| Crystal | Space group | Case | Functional | Remark | Result |
|---|---|---|---|---|---|
| Ta2PdS6 | C2/m, no. 12 | Ta interstitial (Ta(i)) | r2SCAN+rVV10 with HSE06 band edges | further charges may be stable | no. of unpaired e⁻ (charge +4) 1; no. of unpaired e⁻ (charge +2) 1 |
| Tl2Mn(SeO4)2·6H2O | P2_1/c, no. 14 | - | r2SCAN+U | - | zz component of the Se electric-field-gradient tensor in its principal axis system -1.80 ×10²¹ V/m²; asymmetry parameter η of the Se EFG tensor 0.48 |
| CsSbClF3(1 0 1) surface | I-42m, no. 121 | outermost layer a half layer of F, subsurface a half layer of F and F, from the bulk band edges | r²SCAN | - | surface IP 6.81 eV |
| BaCuV2O7(1 0 0) surface | Pnma, no. 62 | outermost layer Ba, subsurface 2 O | r²SCAN | - | filled surface-state level above Ev 0.11 eV; isotropic part of the surface stress tensor (positive for tension) 0.0 N/m |
| K2Ag4S3 | C2/m | Ba on K's site, site 4i at 0.17 0 0.34, in the growth that favours it most | r2SCAN with HSE06 band edges | - | formation energy (charge +1, Fermi level at VBM) 0.17 eV; formation energy (charge 0, Fermi level at VBM) 1.02 eV |
| LuCuO2 | P6_3/mmc, no. 194 | negative charge carriers (e⁻) | HSE06+SOC | - | (PF/τ)_max (600 K) 38 ×10¹⁰ W/(m K² s); (PF/τ)_max (900 K) 64 ×10¹⁰ W/(m K² s) |
| Fe8Ni(3 1 -2) surface | C2/m, no. 12 | - | r²SCAN | - | vacuum work function 4.89 eV |
| MgBr2(10-10) surface | P-3m1, no. 164 | outermost layer Br, subsurface Mg | r2SCAN+rVV10 | - | isotropic part of the surface stress tensor (positive for tension) 0.4 N/m |